Calculated properties

- cadmium(II) selenide in #186: PET-MAD-S 1.6 (machine-learned potential) unit-cell volume 576.9 Å³, number of atoms in the cell 20
- EuFe4P2 in P42/mnm: PBE+U unit-cell volume (14 atoms) 186.9 Å³
- ZnSc2GeN4 in #121: hybrid DFT (HSE06) unit-cell volume (Z = 2) 207.6 Å³
- β-elemental tin in #141: vdW-DF-cx unit-cell volume 111.8 Å³, number of atoms in the cell 4